Calculated properties

| crystal | space group | method | cell volume (28 atoms) [Å³] |
|---|---|---|---|
| UNpO5 | C2/c | r2SCAN | 449.4 |